DFT results

crystal & symmetry & method & result \\
\hline
monoclinic Co4Sc3Cr2V3O16 & P2_1 & r²SCAN & unit cell volume 609.3 Å³; number of formula units Z 2; volume per atom 10.88 Å³ \\
CaYIr2Al & C2 & MACE-MPA-0 (machine-learned potential) & unit cell volume (10 atoms) 204.3 Å³ \\
tetragonal TaPtAl & I4mm & HSE & unit cell volume 92.64 Å³; number of atoms in the cell 6 \\
monoclinic Ba4Mo2SO7 & C2/m & GGA-PBEsol & unit cell volume 459.3 Å³; number of formula units Z 2; volume per atom 16.40 Å³ \\
trigonal Ti2V & P-3m1 & GGA-PBEsol & unit cell volume (Z = 1) 45.66 Å³ \\
orthorhombic Y2Ag2Al3 & Cmcm & r²SCAN & unit cell volume 594.4 Å³; number of atoms in the cell 28 \\
orthorhombic Ba4AgAu3As2P2 & Imm2 & PET-OMat-S (machine-learned potential) & unit cell volume (24 atoms) 659.0 Å³ \\
rhombohedral KBiTe2 & R-3m & r²SCAN & unit cell volume (hexagonal axes, 12 atoms) 446.8 Å³; volume per atom 37.24 Å³ \\
orthorhombic GeZrO3 & Amm2 & GGA-PBE & unit cell volume 145.5 Å³; number of formula units Z 2; volume per atom 14.55 Å³ \\
orthorhombic SrMgPdSn2 & F222 & r²SCAN & unit cell volume (20 atoms) 500.8 Å³ \\
hexagonal Hf3PbC2 & P6_3/mmc & r²SCAN & unit cell volume 192.8 Å³; number of formula units Z 2 \\
tetragonal K2Lu2Pb2F & I4/mmm & r²SCAN & unit cell volume (Z = 2) 436.5 Å³ \\